Calculated properties

crystal, space group, system, theory, remark, result
orthorhombic potassium sulfocyanate, -, free holes, r2SCAN with spin–orbit coupling, -, peak relaxation-time-normalized power factor at 300 K 12 ×10¹⁰ W/(m K² s); peak relaxation-time-normalized power factor at 600 K 24 ×10¹⁰ W/(m K² s); peak relaxation-time-normalized power factor at 900 K 31 ×10¹⁰ W/(m K² s)
tetragonal CuBe₂GaSe₄, "I4̄2m, tetragonal", n-type conduction, HSE06 with spin–orbit coupling, -, peak relaxation-time-normalized power factor at 300 K 11 ×10¹⁰ W/(m K² s); peak relaxation-time-normalized power factor at 600 K 37 ×10¹⁰ W/(m K² s); peak relaxation-time-normalized power factor at 900 K 67 ×10¹⁰ W/(m K² s)
SrCa5S6, C2/m, holes, HSE06 with spin–orbit coupling, -, peak relaxation-time-normalized power factor at 300 K 8.8 ×10¹⁰ W/(m K² s); peak relaxation-time-normalized power factor at 600 K 29 ×10¹⁰ W/(m K² s); peak relaxation-time-normalized power factor at 900 K 52 ×10¹⁰ W/(m K² s)
beta-calcium orthosilicate, -, n-type conduction, r2SCAN with spin–orbit coupling, -, peak relaxation-time-normalized power factor at 300 K 2.9 ×10¹⁰ W/(m K² s); peak relaxation-time-normalized power factor at 600 K 7.4 ×10¹⁰ W/(m K² s); peak relaxation-time-normalized power factor at 900 K 12 ×10¹⁰ W/(m K² s)
Rb2KYF6, P21/c, holes, r2SCAN with spin–orbit coupling, "The holes are so heavy that they may hop rather than move in bands, which the calculation assumes", peak relaxation-time-normalized power factor at 300 K 2.9 ×10¹⁰ W/(m K² s); peak relaxation-time-normalized power factor at 600 K 3.3 ×10¹⁰ W/(m K² s); peak relaxation-time-normalized power factor at 900 K 3.4 ×10¹⁰ W/(m K² s)
orthorhombic MgCdTe₂, "Pmc2₁, orthorhombic", n-type conduction, r2SCAN with spin–orbit coupling, -, peak relaxation-time-normalized power factor at 300 K 1.6 ×10¹⁰ W/(m K² s); peak relaxation-time-normalized power factor at 600 K 9.5 ×10¹⁰ W/(m K² s); peak relaxation-time-normalized power factor at 900 K 24 ×10¹⁰ W/(m K² s)
triclinic BaAg₂SnSe₃S, "P1, triclinic", free holes, r2SCAN with spin–orbit coupling, "The undoped crystal's own electrons and holes change the coefficient by 10 μV/K or more up to 10¹⁸ per cm³ at 600 K and up to 10¹⁹ at 900 K, and the second set's often at heavier doping and lower temperature too. Those values hang on the gap, and on giving electrons and holes the same relaxation time. r2SCAN usually makes a gap too narrow. HSE06 gives these bands a gap of 0.98 eV", peak relaxation-time-normalized power factor at 300 K 2.8 ×10¹⁰ W/(m K² s); peak relaxation-time-normalized power factor at 600 K 7.7 ×10¹⁰ W/(m K² s); peak relaxation-time-normalized power factor at 900 K 14 ×10¹⁰ W/(m K² s)
trigonal HgAsP, "P3m1, trigonal", n-type conduction, r2SCAN with spin–orbit coupling, "The undoped crystal's own electrons and holes change the coefficient by 10 μV/K or more up to 10¹⁸ per cm³ at 600 K and up to 10¹⁹ at 900 K, and the second set's often at heavier doping and lower temperature too. Those values hang on the gap, and on giving electrons and holes the same relaxation time. r2SCAN usually makes a gap too narrow. HSE06 gives these bands a gap of 0.61 eV", (S²σ/τ)_max at T = 300 K subject to abs(S) ≥ 100 μV/K 14 ×10¹⁰ W/(m K² s); (S²σ/τ)_max at T = 600 K subject to abs(S) ≥ 100 μV/K 59 ×10¹⁰ W/(m K² s)